DFT results

According to HSE06, triclinic C₁₂H₁₅N₃O₄ in P1, #1 has a calculated band gap E_g of 3.82 eV. At the r²SCAN+U level, Mg2SnVO6 in P1 shows a total magnetic moment per atom of 0.10 μ_B/atom. At the r2SCAN level, tetragonal Ba₂AgIn in P4/mmm, #123 shows a calculated band gap E_g of 0.00 eV. According to r²SCAN+rVV10, Fm-3m Ca(111) on P-3m1 Li2CeN2(0001) (remark: this method failed a lab check: work of separation) has an interfacial work of separation of 0.34 J/m². According to r2SCAN, ThAu2Ge2 in I4/mmm has an optical absorption per unit volume of a small spherical particle in water between 400 and 700 nm of 13 μm²/μm³ and an optical absorption per unit volume of a small spherical particle in water between 700 and 1350 nm of 4.8 μm²/μm³. At the MACE-MPA-0 (machine-learned potential) level, rhombohedral K₂PbSnCl₆ in R3, #146 shows a bulk modulus B of 16 GPa. At the HSE12s level, an orthorhombic Au₂Sn₂Sb(0 1 0) slab in Cmc2₁, #36 (6.3 Å thick layer) shows an electron work function of 4.34 eV. At the r2SCAN level, tetragonal NiIrZn in I4mm, #107 shows a L* of 86, a colour parameter a* of -1, a CIE 1976 b* coordinate of 2 and a C* value in CIELAB color space of 2. According to r2SCAN, LaNiSn in Pnma has a ρλ along the worst axis of 31.8 ×10⁻¹⁶ Ω m². According to PBEsol, MgNb2Pt4Zn in R-3m (remark: without LO-TO splitting) has a highest Γ-point phonon frequency of 355 cm^-1. According to r2SCAN, monoclinic NaSrBeF₅ in C2/c, #15 has a hole effective mass at 8 degrees from the crystallographic a direction of 25 m_0. According to r²SCAN+U, monoclinic CuZnF₄ in C2/m, #12 has a calculated smallest valence-to-conduction band separation at the same k-point of 3.04 eV.